DFT results

Calculations on Ti2AgNiAl2 (P-6m2) with PBEsol+DMFT yield a theoretical band gap of 0.00 eV. Calculations on SrLaAgSe3 (Cmcm) with HSE06 hybrid DFT yield a theoretical width of the largest electronic gap close to E_F of 2.311 eV and a theoretical occupied-unoccupied gap of 2.311 eV. With r2SCAN meta-GGA, we obtain for Ti2VIr (P4_2/mmc) (remark: metallic, and in good metals electrons carry most of the heat) a Pugh's ductility index (B/G) of 2.65, a longitudinal elastic wave velocity (v_l) of 5.62 km s⁻¹, a shear sound velocity of 2.82 km s⁻¹, an average sound velocity of 3.16 km s⁻¹, a T_D of 383 K and a minimum lattice thermal conductivity of 1.0 W/(m·K). Calculations on Tl3LaSm2S6 (C2/m) with r2SCAN+rVV10 yield a zz component of the La electric-field-gradient tensor in its principal axis system of 5.48 ×10²¹ V/m², a La quadrupolar asymmetry parameter η_Q of 0.16, a modulus of the lanthanum nuclear quadrupole coupling e²Qq/h of 27.3 MHz and a highest NQR transition frequency for La of 5.83 MHz. Calculations on trititanium pentoxide (Cm) with r2SCAN+U yield a maximum local magnetic moment of 0.65 Bohr magnetons, a magnetization of 0.00 T and an energy advantage of parallel spin alignment over the best alternative arrangement of -8 meV per magnetic atom. Calculations on C12H10N2S6 (P-1) with r2SCAN+rVV10 yield a ΔE(VB1–VB2) of 0.37 eV. With r2SCAN meta-GGA, we obtain for ZnGa2SnN4 (Pmn2_1) a crystallographic density D_x of 6.37 g/cm3, an energy relative to competing phases of 10 meV atom⁻¹ and a cohesive energy of the solid of 4.06 eV per atom. With r2SCAN with HSE06 band edges, we obtain for a substitutional B impurity at the In site (B(In)) in RuIn3 (P4_2/mnm) (site 4c at 0 0.5 0, in the growth that favours it most) a formation energy ΔE_f with the Fermi level at the center of the bandgap of 2.04 eV. With r2SCAN meta-GGA, we obtain for a dilute Zr impurity in AlB2-type yttrium disilicide (remark: it replaces Y; with a chemical potential of -1.93 eV for the replaced atom) a solution energy relative to the elemental solute of -0.99 eV. Calculations on a N vacancy defect (Vac(N)) in Sr2(CN2)Cl2 (C2/m) (in the growth that favours it most) with r2SCAN with HSE06 band edges yield a formation energy ΔE_f with the Fermi level at the center of the bandgap of 0.52 eV. Calculations on ZnMnF4 (P2_1/c) with r2SCAN+U and HSE06 yield a ν of the strongest IR band of 369 cm^-1, a band strength A of the most intense IR absorption of 277 km/mol, a summed IR intensity ΣI_IR of 1434 km/mol and a highest polar longitudinal optical phonon frequency of 506 cm^-1. Calculations on Cu2ZnCl4 (I-42m) with SCAN+rVV10 yield a direction-averaged hole mass m_h (harmonic mean) of 1.856 m_0. Calculations on palladium silicide (P-62m) with DFT-LDA yield a near-Fermi-level density of states (DOS, window half-width ≈ 0.2 eV) of 0.200 states/eV per atom. Calculations on a Ga–H defect pair (Ga(Sn)–H(i)) in rutile tin dioxide (P4_2/mnm) with PBE0 yield a binding energy E_b (positive means attraction) for (Ga(Sn)-H(i))⁺¹ formed from Ga(Sn)⁰ + H(i)⁺¹ of 0.38 eV and a binding energy E_b (positive means attraction) for (Ga(Sn)-H(i))⁰ formed from Ga(Sn)⁻¹ + H(i)⁺¹ of 0.80 eV. With r2SCAN meta-GGA, we obtain for largely disordered Y3Rh in contact with zirconia, with 7 O/nm² at the interface (remark: a learned potential made the glass) a vacuum WF of the gate electrode with the dielectric removed of 3.120 eV. With rVV10, we obtain for C10HgMn2O10 (P-1) (at 4.5 GPa) (remark: doubtful) a m_e* of 2.15 m_0.